Ba3Ge5 (barium germanide) [Cmcm, #63], compare: mixture
functional: BEEF-vdW against the same mixture relaxed again
ΔE vs. competing-phase mixture (BEEF-vdW): 9 meV/atom